Cu4PtTa in F-43m, nickel at the copper position, dopant: Ni, 25% by LDA (remark: doubtful: the average over energy may be far from the value at the Fermi level itself, and can even change the other way) => density of states within about 0.4 eV of the Fermi level 0.498 states/eV per atom
copper trifluoride in R-3c, -2.4% (10-10) biaxial strain by r2SCAN => lowest optical phonon at the zone centre (negative if imaginary) 108.1 cm⁻¹
Hf2Nb5Ta in I4/mmm by r2SCAN => mean Bader basin volume (Hf) 18.0 Å³, mean Bader basin volume (Ta) 19.2 Å³, mean Bader basin volume (Nb) 19.5 Å³
RbCr5Se8 in C2/m, at 600 K by r2SCAN => lattice thermal conductivity (a) 0.96 W/(m K), lattice thermal conductivity (b) 1.9 W/(m K), lattice thermal conductivity (c) 0.75 W/(m K)
emplectite BiCuS2 by r2SCAN and r2SCAN+rVV10 => electronic permittivity 12.9, ionic permittivity 11.1, refractive index 3.59, birefringence 0.085, reflectance below the gap 0.318, electronic polarisability 16.4 Å³ per formula unit
V2MoSe2S4 in P3m1 by r2SCAN+rVV10 => plasma frequency 0.50 eV, rms Fermi velocity 1.07 ×10⁵ m/s, resistivity times mean free path 234 ×10⁻¹⁶ Ω m², lowest plasma frequency 0.06 eV, highest plasma frequency 0.61 eV, resistivity times mean free path along best axis 157 ×10⁻¹⁶ Ω m²
AlB2-type niobium diboride in P6/mmm, +3.6% (10-10) biaxial strain by rSCAN => density of states within about 0.2 eV of the Fermi level 0.378 states/eV per atom, mean Fermi velocity 7.736 10⁵ m/s
indium manganite in P63/mmc by r2SCAN => mean spins with what they induce (Mn) 3.81 μB
stannite Ag2CdGeSe4 by GW (G0W0 from HSE06) => quasiparticle weight at valence top 0.77, quasiparticle weight at conduction bottom 0.79
HgGa4P4Se in R3m, +0.75% biaxial strain in the (0001) plane by PET-MAD-S 1.6 (machine-learned potential) => lowest optical phonon at the zone centre (negative if imaginary) 24.98 cm⁻¹
CuGaLaO5Sr in Cc by r2SCAN => energy above hull 5 meV/atom, cohesive energy 5.47 eV/atom, density 5.96 g/cm³
AlBaNi in P213 by r2SCAN => elastic constant (C11) 60.9 GPa, elastic constant (C12) 38.6 GPa, elastic constant (C44) 11.0 GPa
PdAu7 in Fm-3m by r2SCAN => shear modulus 25.2 GPa, Young's modulus 71.9 GPa, Poisson ratio 0.42, density 18 g/cm³, hydrostatic bulk modulus 158 GPa, universal anisotropy index 0.93
BiIrTe in Pca21 by PET-MAD-S 1.6 (machine-learned potential) => bulk modulus 112 GPa
vanadium disilicide in Cmcm by r2SCAN => net moment 0.00 μB per atom
BiIrP in P21/c by r2SCAN => elastic constant (C46) -25.4 GPa
TiVO3 in R3c by r2SCAN+U => free path beyond which half of the heat is carried at 300 K by the Boltzmann equation in r2SCAN+U 35.7 nm, share of the heat-carrying phonons' scattering that is by four-phonon collisions at 300 K by the Boltzmann equation in r2SCAN+U 3.0 %
Ag3Au2Zn9 in C2/m by r2SCAN => unscreened plasma energy of free electrons 6.42 eV, least unscreened plasma energy over polarisations 5.53 eV, lowest plasmon 11.29 eV, plasmonic quality −ε1/ε2 at 633 nm 0.83, sunlight absorbed by an opaque piece 24 %, daylight through a 10 nm film 19 %
3C-SiC(001) with a CuS2 overlayer by r2SCAN => interface energy 0.43 J/m²
As3Bi4Se in Pm by r2SCAN => bulk modulus 38 GPa
zinc-blende GeSi in F-43m, boron at the germanium position next to gallium at the silicon position, modeled as an ordered alloy by HSE06 => binding energy (positive if they attract) (B_Ge(-1) + Ga_Si(-1) → B_Ge–Ga_Si(-2)) -0.36 eV
SrGa3.6Al0.4O7 in C2/c, random mixed crystal by HSE06 => theoretical band gap 4.47 eV
S2Se2SnTi in P1 by r2SCAN => density of states within about 0.4 eV of the Fermi level 0.215 states/eV per atom
Rb2PbO3 in Cmc21, holes by r2SCAN+SOC (remark: The holes are so heavy that they may hop rather than move in bands, which the calculation assumes) => highest power factor over relaxation time (300 K) 11 ×10¹⁰ W/(m K² s), highest power factor over relaxation time (600 K) 12 ×10¹⁰ W/(m K² s), highest power factor over relaxation time (900 K) 10 ×10¹⁰ W/(m K² s)
CaMgNp2O8 in Cmmm by HSE06 => theoretical band gap 3.24 eV
Al2AuCuTe4 in I-4, conduction-band electrons by HSE06+SOC => Seebeck coefficient at 300 K (doping 1e+18 per cm³) -231 μV/K, Seebeck coefficient at 300 K (doping 1e+19 per cm³) -82 μV/K, Seebeck coefficient at 300 K (doping 1e+20 per cm³) -66 μV/K
Y4PNSe2 in P2/m by r2SCAN => volume 21.2 Å³ per atom
AgBaTe3Y in Cmcm, holes in the valence band by r2SCAN+SOC (remark: The undoped crystal's own electrons and holes change the coefficient by 10 μV/K or more up to 10¹⁸ per cm³ at 900 K, and the second set's often at heavier doping and lower temperature too. Those values hang on the gap, and on giving electrons and holes the same relaxation time. r2SCAN usually makes a gap too narrow. HSE06 gives these bands a gap of 1.09 eV) => highest power factor over relaxation time (300 K) 3.8 ×10¹⁰ W/(m K² s), highest power factor over relaxation time (600 K) 12 ×10¹⁰ W/(m K² s), highest power factor over relaxation time (900 K) 21 ×10¹⁰ W/(m K² s)
LaO6PbSb in P312, +1% (11-20) biaxial strain by r2SCAN => static permittivity 15.5
amorphous Bi46Ga40Te14 oxide by r2SCAN+rVV10 (remark: a learned potential made the glass) => density 6.80 g/cm³
KMg2NaP2 in P4mm, neutral sodium on the magnesium site, calculated in a cell of 24 atoms by r2SCAN => net spin moment of the cell 1 μB, largest spin moment on one atom 0.168 μB
cuprous chloride-IV, conduction-band electrons by HSE06+SOC => Seebeck coefficient at 300 K (doping 1e+18 per cm³) -338 μV/K, Seebeck coefficient at 300 K (doping 1e+19 per cm³) -156 μV/K, Seebeck coefficient at 300 K (doping 1e+20 per cm³) -43 μV/K